Simulation summary

Compound & Space group & Case & Theory & Result \\
\hline
Ta2N & P-31m & dilute Cr solute & DFT-r2SCAN & Ta-site substitutional solution enthalpy of Cr 1.03 eV; solution energy of Cr on the Ta site at saturation 1.03 eV; change in supercell volume on replacing one tantalum atom with chromium -3.1 Å³; binding energy E$_{bind}$ of the Cr–vacancy pair (Cr on the Ta sublattice) 0.35 eV \\
CsMgVF$_{6}$ (cesium magnesium vanadium fluoride) & Imma & - & r²SCAN+U & crystallographic density D$_{x}$ 3.85 g/cm^3; signed distance to the hull of all other phases (positive above) -24 meV/atom \\
LiBaGaN$_{2}$ (lithium barium gallium nitride) & C2/m & - & DFT-r2SCAN & energy separation ΔE to the next valence band 0.00 eV \\
LiAgMnI$_{4}$ (lithium silver manganese iodide) & I$\bar{4}$ & - & r²SCAN+U+rVV10 & root-mean-square displacement of Li along one axis at 298 K 0.208 Å; root-mean-square displacement of Ag along one axis at 298 K 0.227 Å; root-mean-square displacement of Mn along one axis at 298 K 0.184 Å; root-mean-square displacement of I along one axis at 298 K 0.186 Å \\